{"compound": "Y2Pt3AuGe4", "space_group": "P-4m2, No. 115", "method": "r2SCAN", "ρλ product along the least favorable axis [×10⁻¹⁶ Ω m²]": 19.6}
{"compound": "Ca2GeSi2", "space_group": "C2/m, No. 12", "method": "r2SCAN", "ρλ product along the least favorable axis [×10⁻¹⁶ Ω m²]": 73.0}
{"compound": "Ca2IrPtGe4", "space_group": "Amm2", "method": "r2SCAN", "ρλ product along the least favorable axis [×10⁻¹⁶ Ω m²]": 21.1}
{"compound": "Fe3GaAl", "space_group": "R-3m", "method": "r2SCAN", "ρλ product along the least favorable axis [×10⁻¹⁶ Ω m²]": 20.3, "charge-current spin polarization Pj [%]": 59}
{"compound": "HgAuUTe3", "space_group": "Cmcm, No. 63", "method": "r²SCAN+rVV10", "ρλ product along the least favorable axis [×10⁻¹⁶ Ω m²]": 146, "charge-current spin polarization Pj [%]": -2}
{"compound": "Cu6AuAl", "space_group": "P-6m2, No. 187", "method": "r2SCAN", "ρλ product along the least favorable axis [×10⁻¹⁶ Ω m²]": 11.8}
{"compound": "YCuIn4", "space_group": "Cmcm, No. 63", "method": "r2SCAN", "ρλ product along the least favorable axis [×10⁻¹⁶ Ω m²]": 19.2}
{"compound": "Hf2In5", "space_group": "P4/mbm, No. 127", "method": "r2SCAN", "ρλ product along the least favorable axis [×10⁻¹⁶ Ω m²]": 49.7}